Computed values

r²SCAN gives Y2Ni12As7 [P-6] a mean Bader effective charge QB of Y of 1.71 e, a mean Bader effective charge QB of Ni of 0.03 e and a mean Bader effective charge QB of As of -0.54 e.

HSE predicts that a P_Si-V_Si pair in beta-Si3N4 [P63/m] (remark: the host may rearrange around P_Si–v_Si(-1); P_Si–v_Si can rearrange into a lower defect) has a magnetic moment (q = -1) of 0 Bohr magnetons.

r2SCAN+U gives the BaSr2Mn2Si4O14(100) surface [C2] (a half-occupied layer of BaMn2 termination above 2 O, from the bulk band edges) an E_vac − E_CBM of 2.4 eV.

HSE predicts that C12H14Cl2 [P21/c] has a computed VBM–CBM gap of 2.9 eV.

r2SCAN+rVV10 predicts that a rhombohedral LiPb(10-11)/monoclinic As2Te3(201) stack has a shortest nearest-neighbor distance across the interface of 2.64 Å and an interfacial dipole energy of -1.35 eV.

LDA+SOC predicts that ordered SrSe0.25Te0.5S0.25 [Cmmm] has a computed VBM–CBM gap of 1.4 eV.

r2SCAN+U gives InGa2MoO6 [C2/c] an average on-site force constant of In of 285 N/m, an average on-site force constant of Ga of 352 N/m, an average on-site force constant of Mo of 360 N/m and an average on-site force constant of O of 235 N/m.

r2SCAN+U gives CrTiO4 [P21/c] a B/G ratio of 2.10, a compressional wave velocity of 9.33 km/s, a shear wave velocity of 5.04 km/s, a Debye-averaged speed of sound of 5.62 km/s, a Debye temperature TD of 778 K and a minimum lattice thermal conductivity of 2.3 W/m·K.

r²SCAN predicts that Sc5Ga2 [Ibam] has a Ga-site Vzz of 1.82 ×10²¹ V/m², a quadrupole asymmetry parameter for gallium of 0.42, an abs(CQ) for Ga of 7.54 MHz and a highest-frequency Ga NQR line of 3.88 MHz.

HSE gives Li3AsO4 [I-42m] a volume per atom of 10 Å^3/atom.

LDA predicts that rock-salt GaN [Fm-3m] (+0.75% biaxial strain in the (110) plane) has an E(ε) − E(0) of 1.673 meV per atom and an average of the two in-plane principal stresses (tension taken as positive) of 4.211 GPa.

r²SCAN predicts that Hf2Zr3Co2 [C2/m] has an elastic modulus c44 of 31.3 GPa, an elastic modulus c55 of 22.4 GPa, an elastic modulus c66 of 61.1 GPa, an elastic modulus c15 of 1.7 GPa, an elastic modulus c25 of 9.9 GPa and an elastic modulus c35 of 2.3 GPa.